First-principles data

WSSe (P-3m1, no. 164); PBE+D3(BJ); volume of the conventional unit cell 111.7 Å³; number of formula units Z 2